{"compound": "BRh6Sb2", "space_group": "C2/m", "method": "r²SCAN", "plasma frequency ωp [eV]": 2.47, "square root of the mean-square Fermi velocity [×10⁵ m/s]": 2.16, "ρ·λ [×10⁻¹⁶ Ω m²]": 18.6, "minimum plasma energy ħω_p [eV]": 2.36, "Drude plasma energy (maximum over directions) [eV]": 2.65, "figure of merit ρλ along the optimal transport axis [×10⁻¹⁶ Ω m²]": 16.4}
{"compound": "ceria (CeO2)", "space_group": "Fm-3m", "method": "vdW-DF-cx", "bulk modulus B [GPa]": 187, "measured": "bulk modulus 230 GPa (fluorite, pressure derivative 4, diamond anvil cell compression)"}
{"compound": "AlPd2Cu", "space_group": "P4/mmm", "method": "PET-MAD-S 1.6 (machine-learned potential)", "second-order elastic constant C44 [GPa]": 88.26, "Poisson's ratio (Hill)": 0.316, "speed of sound (longitudinal, polycrystalline) [km s⁻¹]": 4.960, "polycrystalline transverse sound velocity [km s⁻¹]": 2.574, "ΘD (elastic) [K]": 358.7}
{"compound": "LaRbSe4", "space_group": "P4/nbm", "method": "r²SCAN+rVV10", "highest phonon frequency ω_max [cm^-1]": 267, "phonon band centre [cm^-1]": 117, "ΘD from the first moment of the phonon DOS [K]": 225, "largest gap in the phonon spectrum [cm^-1]": 81, "ZPVE [meV per atom]": 21.8, "specific heat at constant volume at 298 K [J g⁻¹ K⁻¹]": 0.268}
{"compound": "BaLaSn", "space_group": "I4/mmm", "method": "r²SCAN", "mean Bader charge on barium atoms [e]": 1.18, "mean Bader charge on lanthanum atoms [e]": 0.82, "mean Bader charge on tin atoms [e]": -2.00}
{"compound": "AuPdPtZn", "space_group": "P4mm", "method": "r²SCAN", "average Bader volume per Pd atom [Å3]": 15.7, "average Bader volume per Pt atom [Å3]": 17.5, "average Bader volume per Au atom [Å3]": 17.2, "average Bader volume per Zn atom [Å3]": 10.2}
{"compound": "ScY2Zn3", "space_group": "P-3m1", "method": "r²SCAN", "plasma frequency ωp [eV]": 3.91, "square root of the mean-square Fermi velocity [×10⁵ m/s]": 4.02, "ρ·λ [×10⁻¹⁶ Ω m²]": 13.7, "minimum plasma energy ħω_p [eV]": 3.86, "Drude plasma energy (maximum over directions) [eV]": 3.93, "figure of merit ρλ along the optimal transport axis [×10⁻¹⁶ Ω m²]": 13.6}
{"compound": "YNi2Al3", "space_group": "P6/mmm", "method": "r²SCAN", "pressure shift rate of the highest-frequency vibrational mode [cm-1/GPa]": 5.3, "−∂ln ν/∂ln V for the topmost phonon mode": 1.78, "smallest Gruneisen parameter of phonon modes at 50 cm-1 and above": 0.6, "bulk modulus [GPa]": 123}
{"compound": "GaGeTi4", "space_group": "P4/mmm", "method": "SCAN+rVV10", "density of states N(E) averaged over approximately EF ± 0.2 eV [states/eV per atom]": 0.486}
{"compound": "GeO2", "space_group": "P6322", "method": "r²SCAN", "average Bader volume per Ge atom [Å3]": 7.8, "average Bader volume per O atom [Å3]": 18.5}
{"compound": "AlMoV", "space_group": "Cmcm", "method": "r²SCAN", "V-3d N(EF) per eV per V atom": 0.68, "Mo-4d N(EF) per eV per Mo atom": 0.38, "Al-3p N(EF) per eV per Al atom": 0.13}
{"compound": "Al2InSb3", "space_group": "Cc", "method": "r²SCAN+rVV10", "stiffness coefficient c44 [GPa]": 25.5, "stiffness coefficient c55 [GPa]": 25.2, "stiffness coefficient c66 [GPa]": 31.2, "stiffness coefficient c15 [GPa]": 8.2, "stiffness coefficient c25 [GPa]": -8.2, "stiffness coefficient c35 [GPa]": 0.0}
{"compound": "InIr2La2", "space_group": "C2/c", "method": "r²SCAN", "absolute value of the nuclear quadrupole coupling constant of indium [MHz]": 135, "highest In NQR frequency [MHz]": 22.0}
{"compound": "Ge2Pb2Sn", "space_group": "Imm2", "method": "r²SCAN+SOC", "cell volume per atom [Å³ per atom]": 32.5}
{"compound": "In3PdPt2Zn3Zr3", "space_group": "Imm2", "system": "under 10 GPa pressure", "method": "PET-OMAD-S (machine-learned potential)", "lowest zone-center optical phonon frequency (negative if imaginary) [cm^-1]": 18.09}
{"compound": "MnO8Ta2Zn2", "space_group": "C2/c", "method": "r²SCAN+U and HSE06", "wavenumber ν̃ of the most intense IR line [cm^-1]": 301, "integrated intensity of the strongest infrared absorption band [km/mol]": 1293, "total IR intensity [km/mol]": 11747, "highest infrared-active longitudinal optical mode frequency [cm^-1]": 847}
{"compound": "Mg3Zn4Al2", "space_group": "C2/m", "method": "r²SCAN", "stiffness coefficient c11 [GPa]": 97.9, "stiffness coefficient c12 [GPa]": 47.5, "stiffness coefficient c13 [GPa]": 51.5, "stiffness coefficient c22 [GPa]": 124, "stiffness coefficient c23 [GPa]": 46.3, "stiffness coefficient c33 [GPa]": 74.2}
{"compound": "HfRu3Ti2", "space_group": "P4/mmm", "method": "revTPSS", "remark": "doubtful: it includes the strain energy of another functional's geometry", "formation energy per atom [eV/atom]": -0.77}
{"compound": "90.7SiO2-9.3Li2O glass (mol%)", "method": "r²SCAN+rVV10", "remark": "a learned potential made the glass; this method failed its lab check; its conductivities tend to be low", "Allen-Feldman thermal conductivity at 100 K [W/m·K]": 0.449, "Allen-Feldman thermal conductivity at 150 K [W/m·K]": 0.637, "Allen-Feldman thermal conductivity at 200 K [W/m·K]": 0.769, "Allen-Feldman thermal conductivity at 250 K [W/m·K]": 0.865, "Allen-Feldman thermal conductivity at 400 K [W/m·K]": 1.03, "Allen-Feldman thermal conductivity at 500 K [W/m·K]": 1.10}
{"compound": "MnNTi2", "space_group": "P63/mmc", "system": "double counting: following, bands: r2scan, kelvin: 600", "method": "r²SCAN+DMFT at 600 K", "proportion of states on the magnetic ions at the poorer edge of the DMFT band gap, defined as 0 if the gap is absent or set by a broad band [%]": 0.00}
{"compound": "AgCl4CsNa2", "space_group": "Cmcm", "method": "r²SCAN+rVV10", "cell volume per atom [Å³ per atom]": 26.8}
{"compound": "HfMn3Nb2", "space_group": "P4/mmm", "method": "r²SCAN", "lowest zone-center optical phonon frequency (negative if imaginary) [cm^-1]": 80.23}
{"compound": "(0001)-oriented Ag3Li3Sn surface", "space_group": "P63/m", "method": "RPBE", "remark": "relaxed again to a volume 9% larger than its try's", "E_ads of OH (RPBE) [eV]": -1.80}
{"compound": "film of orthorhombic strontium hydride (001) on hexagonal molybdenum disulfide (0001)", "method": "r²SCAN+rVV10", "ideal work of separation [J/m^2]": 0.38, "d_min (film–substrate) [Å]": 2.87, "dipole potential step across the interface [eV]": -0.46}